compound  space group  case  method  result
Ba$_3$Ag$_2$Al$_7$  R$\bar{3}$m, #166  -  r2SCAN  ρ × λ (worst axis) 19.9 ×10⁻¹⁶ Ω m²
Nb(110)/corundum-type Al$_2$O$_3$(0001) interface  -  -  r2SCAN+rVV10 with HSE06 band edges  n-type Schottky barrier height 3.97 eV
HfPSe  Immm, #71  -  r2SCAN+SOC  formation enthalpy -1.24 eV/atom
CsAlBr4  Pnma  holes  HSE06 with spin–orbit coupling  Seebeck coefficient (1e+18 cm⁻³ doping, 300 K) 658 uV/K; Seebeck coefficient (1e+19 cm⁻³ doping, 300 K) 460 uV/K; Seebeck coefficient (1e+20 cm⁻³ doping, 300 K) 264 uV/K; Seebeck coefficient (1e+21 cm⁻³ doping, 300 K) 89 uV/K
Sc$_3$InN$_2$  P6$_3$/mmc, #194  -  r2SCAN  calculated energy band gap 0.00 eV
Ru$_2$Al$_3$  I4/mmm, #139  -  r2SCAN  imaginary part of the interband dielectric function at 0.5 eV 15; imaginary part of the interband dielectric function at 0.75 eV 11; imaginary part of the interband dielectric function at 1 eV 3.1; imaginary part of the interband dielectric function at 1.25 eV 8.2; imaginary part of the interband dielectric function at 1.5 eV 11; imaginary part of the interband dielectric function at 2 eV 13
ScRh$_2$PdB  P4/mmm, #123  -  r2SCAN  imaginary part of the interband dielectric function at 0.5 eV 11; imaginary part of the interband dielectric function at 0.75 eV 17; imaginary part of the interband dielectric function at 1 eV 22; imaginary part of the interband dielectric function at 1.25 eV 29; imaginary part of the interband dielectric function at 1.5 eV 34; imaginary part of the interband dielectric function at 2 eV 39
Rb$_2$TiTeSe$_2$  C2/m, #12  -  r2SCAN+rVV10  electron occupation of the 5p subshell per tellurium atom 4.8; Te 5p-band center vs. VBM (occupied states) -0.83 eV; electron occupation of the 4p subshell per selenium atom 4.8; Se 4p-band center vs. VBM (occupied states) -1.83 eV